orthorhombic TaFeAs [Pnma]
functional: DFT-r2SCAN
G: 83 GPa

orthorhombic ZrNbCr [Imma]
functional: DFT-r2SCAN
Zr 4d partial density of states at the Fermi level per eV per Zr atom: 0.94
Nb 4d partial density of states at the Fermi level per eV per Nb atom: 0.75
Cr 3d partial density of states at the Fermi level per eV per Cr atom: 0.62

rhombohedral TaW4 [R-3m], -1% biaxial strain in the (11-20) plane
functional: DFT-PBEsol
remark: without LO-TO splitting
highest optical phonon frequency at Γ: 210 cm^-1

monoclinic CuSn(PO4)2 [P21/m]
functional: DFT-HSE06
high-frequency dielectric constant ε_∞: 2.95
optical index n: 1.72
birefringence: 0.083
reflectance R (hν < E_g): 0.070
clamped-ion polarisability: 13.6 Å³ per formula unit

orthorhombic ScZr2Ag [Pmma]
functional: DFT-r2SCAN
V_zz at the Sc nucleus: -1.94 ×10²¹ V/m²
(V_xx − V_yy)/V_zz at the Sc site: 0.22
abs(C_Q) for Sc: 10.3 MHz
highest zero-field quadrupole resonance frequency of the Sc nuclei: 2.20 MHz
V_zz at the Ag nucleus: -0.39 ×10²¹ V/m²
(V_xx − V_yy)/V_zz at the Ag site: 0.10

delta-cesium tin iodide
functional: r2SCAN+rVV10
√⟨u²⟩ per Cartesian component for Cs at 0 K: 0.053 Å
√⟨u²⟩ per Cartesian component for Sn at 0 K: 0.050 Å
√⟨u²⟩ per Cartesian component for I at 0 K: 0.051 Å

W2Ir9Pt [P4/mmm]
functional: DFT-r2SCAN
density of states at the Fermi level: 0.56 per eV per atom

PbCdS2 [R-3m]
functional: DFT-r2SCAN
abs(C_Q) for S: 0.385 MHz
highest zero-field quadrupole resonance frequency of the S nuclei: 0.192 MHz

orthorhombic ZnGe2P [Pmm2]
functional: DFT-r2SCAN
unscreened Drude plasma frequency ħω_p: 3.60 eV
smallest eigenvalue of the unscreened plasma frequency tensor: 2.06 eV
lowest plasmon energy: 16.25 eV
opaque-surface solar absorptance α_sol: 61 %
visible light transmission (VLT) through a 10 nm film: 45 %
hyperbolic spectral bandwidth Δ(ħω): 0.72 eV

monoclinic GeFBr [P21/m]
functional: r2SCAN+rVV10
average volume per atom: 23.5 A^3/atom

tetragonal SrSiAs2 [I-42d], (1 1 0) surface, 10.1 Å film
functional: DFT-HSE06
⟨d_NN⟩: 2.492 Å
film thickness (nucleus to nucleus): 8.925 Å
minimum atomic pair distance r_min: 2.207 Å

hexagonal TiNi3 [P63/mmc]
functional: DFT-r2SCAN
V_zz at the Ti nucleus: -1.34 ×10²¹ V/m²
(V_xx − V_yy)/V_zz at the Ti site: 0.00
abs(C_Q) for Ti: 7.99 MHz
highest zero-field quadrupole resonance frequency of the Ti nuclei: 1.71 MHz
V_zz at the Ni nucleus: 2.98 ×10²¹ V/m²
(V_xx − V_yy)/V_zz at the Ni site: 0.51

rhombohedral Cs2Rb2ZnAs2 [R-3m]
functional: r2SCAN+rVV10
remark: without LO-TO splitting
highest optical phonon frequency at Γ: 331 cm^-1

orthorhombic MgNiAl4 [Cmcm]
functional: DFT-r2SCAN
nearest-neighbour Ni–Al distance: 2.36 Å
shortest Al–Al bond length: 2.71 Å
nearest-neighbour Mg–Ni distance: 2.74 Å

monoclinic Cu2ZnSiSe3S [Cm]
functional: DFT-r2SCAN
u_rms(Si) along a at 298 K: 0.091 Å
root-mean-square displacement of silicon atoms along b at 298 K: 0.087 Å
u_rms of Si along c at 298 K: 0.088 Å
u_rms(Se) along a at 298 K: 0.099 Å
root-mean-square displacement of selenium atoms along b at 298 K: 0.092 Å
u_rms of Se along c at 298 K: 0.096 Å

orthorhombic Y6Fe [Pnma]
functional: DFT-r2SCAN
nearest-neighbour Y–Fe distance: 2.65 Å

YLuTa2O8 [C2]
functional: MACE-MPA-0 (machine-learned potential)
average volume per atom: 12.3 A^3/atom

triclinic K2Cu2Cl7 [P-1]
functional: DFT-HSE06
calculated bandgap: 0.83 eV

tetragonal Cu2PdGa [P4/mmm]
functional: DFT-r2SCAN
abs(C_Q) for Pd: 105 MHz
highest zero-field quadrupole resonance frequency of the Pd nuclei: 31.4 MHz
V_zz at the Ga nucleus: 2.10 ×10²¹ V/m²
(V_xx − V_yy)/V_zz at the Ga site: 0.00
abs(C_Q) for Ga: 8.68 MHz
highest zero-field quadrupole resonance frequency of the Ga nuclei: 4.34 MHz

tetragonal Zr3CoZn2 [P4/mmm]
functional: DFT-r2SCAN
remark: not the ground state; doubtful
average volume per atom: 17.5 A^3/atom

rhombohedral K4CeY3S8 [R-3m]
functional: r2SCAN+rVV10
nearest-neighbour Y–S distance: 2.76 Å
nearest-neighbour Ce–S distance: 2.84 Å
nearest-neighbour K–S distance: 3.13 Å

orthorhombic ordered In0.5Ga0.5P0.5Sb0.5 [Pmm2], neutral indium-on-antimony antisite (In(Sb)) (next to 4 In), 32-atom cell, from the pure elements
functional: SevenNet-0+D3(BJ) (machine-learned potential)
formation enthalpy: 0.60 eV

orthorhombic Zr2WMn2Fe [Cmcm], double counting: fixed, bands: r2scan, kelvin: 600
functional: r2SCAN+DMFT at 600 K with a fixed double counting, paramagnetic
DMFT gap in the paramagnetic phase: 0.0 eV
DMFT long-time local moment along one axis in the paramagnetic state, maximum over sites: 1.20 μ_B
largest DMFT instantaneous on-site magnetic moment (z component): 2.36 μ_B

hexagonal SrCdAsH [P63mc]
functional: DFT-r2SCAN
V_zz at the As nucleus: -8.83 ×10²¹ V/m²
(V_xx − V_yy)/V_zz at the As site: 0.00
abs(C_Q) for As: 66.4 MHz
highest zero-field quadrupole resonance frequency of the As nuclei: 33.2 MHz
V_zz at the H nucleus: 0.32 ×10²¹ V/m²
(V_xx − V_yy)/V_zz at the H site: 0.00

tetragonal FeAl5 [I4/mcm]
functional: DFT-r2SCAN
net magnetic moment μ: 0.00 μB per atom

tetragonal Na2Ag2TiS4 [I-42m]
functional: r2SCAN+rVV10
mean Na Bader volume: 10.4 Å³
mean Ag Bader volume: 24.2 Å³
mean Ti Bader volume: 9.8 Å³
mean S Bader volume: 34.7 Å³

trigonal B3PSb2 [P3m1]
functional: PET-OMat-S (machine-learned potential)
minimum optical phonon frequency ω_min at the Γ point (imaginary modes negative): 86.61 cm^-1

hexagonal Ti5AgSn3 [P63/mcm]
functional: DFT-r2SCAN
Curie temp.: 79 K
T_MFA: 173 K
Weiss temperature θ_W: 173 K
spin wave (SW) bandwidth W_SW: 208 meV

tetragonal VPd6In [P4/mmm], at 2.5 GPa
functional: DFT-r2SCAN
a: 3.908 Å
lattice constant c: 7.865 Å
density ρ: 11.12 g cm⁻³
⟨d_NN⟩: 2.722 Å
minimum first-shell distance around In: 2.764 Å
maximum first-shell bond length around indium: 2.838 Å

monoclinic Ti2Sn3S4Se6 [Cm]
functional: rev-vdW-DF2
remark: doubtful: the gap is so narrow that the bands may be inverted
electron effective mass: 0.81 m_0

rhombohedral Ba3In2Sn7 [R-3m]
functional: DFT-r2SCAN
calculated bandgap: 0.00 eV

monoclinic Ag2HgRhF8 [P2/m]
functional: DFT-r2SCAN
formation energy per atom: -1.55 eV atom⁻¹